PET-OMat-S (machine-learned potential) gives CrZn3 (space group I4/mmm, no. 139) a conventional cell volume (Z = 4) of 230.3 Å³.
r2SCAN predicts that Sc2CO (space group R-3m, no. 166) has a conventional cell volume (hexagonal axes, 12 atoms) of 143.6 Å³.
r2SCAN predicts that CdPbS2 (space group C2/m) has a conventional cell volume (Z = 6) of 563.1 Å³ and a volume per atom of 23.46 Å³.
LDA gives NiAlPb (space group F-43m, no. 216) a conventional cell volume (12 atoms) of 210.9 Å³.
HSE06+D3 gives copper iron selenide (space group P-42m, no. 111) (remark: D3 may have made this false) a conventional cell volume (8 atoms) of 166.6 Å³.
PET-OMat-S+D3(BJ) (machine-learned potential) gives MgGe2O5 (space group Cmcm, no. 63) a conventional cell volume of 347.2 Å³ and a number of formula units Z of 4.
PBEsol predicts that Hf2TaC3 (space group I4/mmm, no. 139) has a conventional cell volume of 140.9 Å³ and a number of formula units Z of 2.
CHGNet 0.3.0 (machine-learned potential) predicts that PbMoF6 (space group R-3, no. 148) has a conventional cell volume (hexagonal axes, 24 atoms) of 427.2 Å³.